DFT results

| Compound | Symmetry | Method | Remark | Result |
|---|---|---|---|---|
| CCrTaW | P-6m2, hexagonal | MACE-MPA-0 (machine-learned potential) | - | volume of the unit cell 214.0 Å³; number of atoms in the cell 16 |
| FO3SrV | P2_1/c, monoclinic | r²SCAN | - | volume of the unit cell (Z = 4) 339.4 Å³; volume per atom 14.14 Å³ |
| Pb4S3Te | Pm-3m, cubic | LDA | - | volume of the unit cell (8 atoms) 215.7 Å³; volume per atom 26.97 Å³ |
| antiperovskite CCo3Sn | - | WC | - | volume of the unit cell 55.50 Å³; number of formula units Z 1 |
| PtZnZr6 | Pm-3, cubic | LDA | - | volume of the unit cell (Z = 1) 153.8 Å³ |
| wurtzite-stannite copper cadmium germanium sulfide | Pmn2_1, orthorhombic | r2SCAN+D4 | - | volume of the unit cell 312.6 Å³; number of atoms in the cell 16; volume per atom 19.54 Å³ |
| SSe3Zn4 | I-42m, tetragonal | r2SCAN+rVV10+SOC | - | volume of the unit cell 345.8 Å³; number of atoms in the cell 16 |
| beta-thallium tellurite | - | r2SCAN+rVV10 | - | volume of the unit cell 468.7 Å³; number of formula units Z 4 |
| elpasolite Rb2NaAlF6 | Fm-3m | MACE-MPA-0 (machine-learned potential) | - | volume of the unit cell 599.9 Å³; number of atoms in the cell 40 |
| Ag2PdSn | Pm, monoclinic | CHGNet 0.3.0 (machine-learned potential) | doubtful: it relaxed to a cell whose proportions differ from the given one's by over 8% | volume of the unit cell 150.0 Å³; number of atoms in the cell 8; volume per atom 18.75 Å³ |
| GeSi6Sn3 | R3m, rhombohedral | PET-MAD-S 1.6+D3(BJ) (machine-learned potential) | - | volume of the unit cell (hexagonal axes) 727.8 Å³; number of formula units Z 3; volume per atom 24.26 Å³ |
| Ba4K2Nb2O11 | P1, triclinic | r²SCAN | - | volume of the unit cell (Z = 1) 329.5 Å³ |